First-principles data

According to r2SCAN+rVV10 and r2SCAN, BaAg2SnSe4 (I222) has a max. longitudinal piezo coefficient e of 0.12 C/m², a piezoelectric coefficient d33 maximized over crystal orientation of 3.6 pC/N, a largest piezoelectric shear constant d of 8.4 pC/N, a magnitude of the hydrostatic piezoelectric strain constant of 0.0 pC/N, a highest longitudinal piezoelectric coefficient g of 32.1 mV m/N and a max. thickness-mode k² of 0.2 %.

At the r2SCAN level, rhombohedral TaPu3Li3S8 (R-3m) shows a ΔEf of -1.74 eV/atom.

At the r2SCAN+U level, monoclinic KFeCO7P (P21) shows a largest on-site spin moment (sphere-integrated) of 3.82 Bohr magnetons and an E(best non-AM order) − E(best AM order) of -8.4 meV per magnetic atom.

According to r2SCAN+rVV10, monoclinic P4S6 (P21/c) has a phononic thermal conductivity κph parallel to the crystallographic a axis at 300 K from the BTE at the r2SCAN level of 0.61 W m-1 K-1, a b-axis κl at T = 300 K obtained by solving the BTE with the r²SCAN functional of 0.48 W m-1 K-1, a c-axis lattice thermal conductivity at 300 K from the Boltzmann transport equation with r2SCAN of 0.63 W m-1 K-1, a phonon MFP at 50% of cumulative κL at 300 K from the Boltzmann transport equation with r2SCAN of 11.5 nm, an isotropic average of the lattice thermal conductivity tensor at 300 K without isotopic disorder (phonon Boltzmann equation, r2SCAN meta-GGA) of 0.57 W m-1 K-1 and a relative weight of four-phonon processes in the scattering of heat-conducting phonons at 300 K (r2SCAN Boltzmann transport) of 13.0 %.

According to r2SCAN+rVV10, NiBSb2 (P2/m) has a density of 7.16 g/cm^3, a ΔE vs. competing phases of 146 meV/atom, a cohesive energy of 4.21 eV/atom and a density of states at the Fermi level of 0.31 per eV per atom.

According to r2SCAN, amorphous Al70Mg20Ti10 oxide (remark: a learned potential made the glass) has a total dielectric constant (electronic + ionic) of 9.373.

According to r2SCAN, monoclinic SnGaBrCl2 (P21/m) has a non-SOC r2SCAN band gap of 3.06 eV.

At the PBEsol level, trigonal Sn6Au3Pd (P3m1) (-0.8% biaxial strain in the (0001) plane) shows an average volume per atom of 22.9 Å³ per atom.

At the r2SCAN+rVV10 level, K2CuNbS4 (Fddd) shows a nearest-neighbour bond length d(Nb–S) of 2.29 angstrom, a nearest-neighbour bond length d(Cu–S) of 2.32 angstrom and a nearest-neighbour bond length d(K–S) of 3.36 angstrom.

At the SevenNet-0 (machine-learned potential) level, YLuV2O8 (I-4) shows a lowest optical phonon frequency at Γ (imaginary shown as negative) of 109.6 cm⁻¹.

At the r2SCAN level, monoclinic VRuLi2O6 (Pc) shows a maximum local magnetic moment of 1.28 Bohr magnetons, a saturation magnetization of 0.00 T and an energy advantage of parallel spin alignment over the best alternative arrangement of -159 meV per magnetic atom.

According to r2SCAN, orthorhombic Ga2NbHf3 (Cmmm) has a N(EF) of 0.69 per eV per atom.

According to r2SCAN, monoclinic GaP3O9 (P21/c) has a stiffness coefficient c44 of 50.9 GPa, a stiffness coefficient c55 of 37.7 GPa, a stiffness coefficient c66 of 31.1 GPa, a stiffness coefficient c15 of -1.2 GPa, a stiffness coefficient c25 of -3.7 GPa and a stiffness coefficient c35 of -11.4 GPa.

At the r2SCAN+rVV10 level, tetragonal Al2TeS2 (I41md) (at 300 K) shows a phonon frequency at 50% of cumulative κ_lat (grain size 100 nm) of 64 cm⁻¹ and a phonon frequency at 90% of cumulative κ_lat (grain size 100 nm) of 205 cm⁻¹.

According to r2SCAN+rVV10, rhombohedral Ca3GeBr8 (R-3m) has an energy per unit area required to peel a layer from the bulk of 10.5 meV/Å², an E_exfol/atom of 53 meV/atom, an IE (monolayer) of 6.89 eV and a monolayer electron affinity of 3.19 eV.

At the r2SCAN level, orthorhombic Li2VO6P (Pna21) shows a maximum TSM electromechanical coupling k² of 6.5 %, a highest e31,f under substrate clamping of 0.48 C/m² and a highest figure of merit for piezoelectric energy harvesting of 3.0 GPa.

At the r2SCAN level, trigonal Np2MgK3O9 (P-3m1) shows a ΔEf of -2.67 eV/atom.

At the r2SCAN+DMFT at 600 K level, orthorhombic CuSr2F6 (Cmce) (double counting: following, bands: r2scan, kelvin: 600) shows a magnetic-ion contribution to the states at the poorer edge of the DMFT gap (0 if there is no gap or a wide band sets it) of 79 %.

At the HSE06 level, the vacancy-tungsten pair (V_Zr–W_Hf) in ordered Hf0.5Zr0.5O2 (Pc) (an ordered alloy) (remark: the host may rearrange around W_Hf–v_Zr(+1); a level of W_Hf–v_Zr may be missing) shows a (0/+) level relative to the valence band maximum of 1.55 eV and a donor ionization energy (0/+) of 4.04 eV.

According to r2SCAN, hexagonal Ga2H3P3O9 (P63/m) has a Fröhlich polaron constant α of conduction electrons of 2.83, an electron-polaron binding energy Eb of 200 meV, a polaron mass for electrons of 1.5 mₑ, a Fröhlich coupling constant α for holes of 11.1 and a mean longitudinal optical phonon energy of 68 meV.

According to r2SCAN, raspite (WPbO4) (P21/c) has an avg. Bader charge (Pb) of 1.54 e, an avg. Bader charge (W) of 3.06 e and an avg. Bader charge (O) of -1.15 e.

According to PET-MAD-S 1.6 (machine-learned potential), tetragonal CuAgCaSi2 (I-4m2) (at 3 GPa) has a lowest optical phonon frequency at Γ (imaginary shown as negative) of 109.8 cm⁻¹.

At the r2SCAN level, a (11-20)-oriented surface of trigonal Mo3V2Nb4 (P-3m1) (4.5 Å film) shows a DOS within ~0.2 eV of EF of 1.479 states/eV per atom.

According to r2SCAN, RbTl4F12 (Im-3m) has a reflectance at a wavelength of 450 nm of 2 %, a reflectance at a wavelength of 550 nm of 0.0 %, a reflectance at a wavelength of 633 nm of 2 % and a reflectance at a wavelength of 650 nm of 3 %.

At the r2SCAN with HSE06 band edges level, a selenium vacancy (V_Se) in cubic ordered Cd0.125Zn0.875Se (F-43m) (site 16e at 0.87 0.87 0.87, in the growth that favours it most) (remark: further charges may be stable) shows a defect formation energy with EF halfway between the VBM and CBM of 1.55 eV.

According to r2SCAN+U+rVV10, monoclinic CoB2F8 (C2/c) has an average volume per atom of 11.3 Å³ per atom.

At the HSE06 level, a (100)-oriented surface of tetragonal Zn2CdMgO4 (I-4m2) (8.8 Å film) shows a CBM depth below vacuum of 3.20 eV.

According to r2SCAN, orthorhombic Ga2Rh3La3 (Cmcm) has a small-sphere absorption in water over the 400–700 nm range of 15 μm²/μm³ and a small-sphere absorption in water over the 700–1350 nm range of 5.3 μm²/μm³.

According to r2SCAN, La2Ir7Al12 (P-6) has a real part of the dielectric function at 633 nm of 5.8 and an imaginary part of the relative permittivity at 633 nm of 18.

At the r2SCAN+rVV10 level, the LiNbO2(0001) (P63/mmc)/SnS2(0001) (P-3m1) interface shows an ideal work of separation of 0.841 J m-2, a shortest interatomic distance across the interface of 2.41 angstrom and an interface dipole Δ of -3.69 eV.

According to r2SCAN, tetragonal PtNi4Sc5 (P4/mmm) has a N(EF) of 0.63 per eV per atom.

According to TPSS, cubic NbHfF6 (Fm-3m) (remark: doubtful: a missing or small moment may come from starting with too little spin, or none) has a DOS within ~0.2 eV of EF of 1.314 states/eV per atom.